DFT results

formula	space group	system	theory	remark	result	lab value
C14H16MnN2O6	P21/c, no. 14	-	r2SCAN+rVV10	-	conduction-band mass along the layers 6.0 m_e; m*_DOS (electrons) 3.7 m_e; N_C (300 K) 1.8e+20 per cm³; energy separation to the next conduction band of the same spin 0.00 eV; energy distance to the bottom of the conduction band of opposite spin 0.13 eV; intralayer hole effective mass 48 m_e	-
NH4BeF3 (ammonium trifluoroberyllate)	P21/c, no. 14	-	HSE06 hybrid DFT	-	ion-clamped dielectric constant 1.84; optical index n 1.36; birefringence magnitude 0.013; sub-bandgap reflectance 0.023; high-frequency polarizability α_∞ 4.14 Å³ per formula unit	NH4BeF3 (phase not stated): refractive index 1.34 (at 589 nm)
AgAu4I3Br2	C2221	-	HSEsol, of the electrons alone, at long wavelengths	-	optical index n 2.229; birefringence magnitude 0.123	-
BaCaAs2O7	P-1	holes	r2SCAN + SOC	The holes are so heavy that they may hop rather than move in bands, which the calculation assumes	Seebeck coefficient S at T = 600 K and doping concentration 1e+18 cm⁻³ 802 μV/K; Seebeck coefficient S at T = 600 K and doping concentration 1e+19 cm⁻³ 604 μV/K; Seebeck coefficient S at T = 600 K and doping concentration 1e+20 cm⁻³ 405 μV/K; Seebeck coefficient S at T = 600 K and doping concentration 1e+21 cm⁻³ 206 μV/K	-
La3BeAlS7	P63	-	r2SCAN meta-GGA	-	square root of the per-axis mean-square displacement (MSD) of La at 298 K 0.096 angstrom; square root of the per-axis mean-square displacement (MSD) of Be at 298 K 0.102 angstrom; square root of the per-axis mean-square displacement (MSD) of Al at 298 K 0.089 angstrom; square root of the per-axis mean-square displacement (MSD) of S at 298 K 0.094 angstrom	-
Sr3Pd8Cu	R3m, no. 160	-	r2SCAN meta-GGA	-	imaginary part of the interband dielectric function at 0.5 eV 65; imaginary part of the interband dielectric function at 0.75 eV 37; imaginary part of the interband dielectric function at 1 eV 37; imaginary part of the interband dielectric function at 1.25 eV 29; imaginary part of the interband dielectric function at 1.5 eV 24; imaginary part of the interband dielectric function at 2 eV 15	-
Cu8Fe2O5(PO4)4	C2, no. 5	-	r2SCAN+U and HSE06	-	ion-clamped dielectric constant 3.59; ionic part of the relative permittivity 8.04; optical index n 1.89; birefringence magnitude 0.035; sub-bandgap reflectance 0.096; high-frequency polarizability α_∞ 45.9 Å³ per formula unit	-
Ti6Rh7Al16	Fm-3m	neutral Ti vacancy, 29-atom cell, from the pure elements	DFT (PBEsol)	-	formation enthalpy 2.70 eV	-
PdZn15	P-6m2, no. 187	-	r2SCAN meta-GGA	-	DOS at the Fermi level 0.15 per eV per atom	-
ordered In0.5Ga0.125Al0.375P	Cm, no. 8	neutral phosphorus antisite on the indium site (site 2 of 3), 32-atom cell, from the pure elements	DFT (PBEsol)	-	formation enthalpy 1.99 eV	-
SrSnS2	Cm, no. 8	(010) face, 8.8 Å film	optB86b-vdW	doubtful: it includes the strain energy of another functional's geometry	surface formation energy 0.45 J m-2	-
SnSiTe3	P-31m, no. 162	-	r2SCAN+rVV10	-	rigidity modulus 12.2 GPa; Young's modulus 31.6 GPa; Poisson's ratio ν 0.30; calculated density 5.59 g/cm^3; inverse volume compressibility 23.6 GPa; universal anisotropic index 2.0	-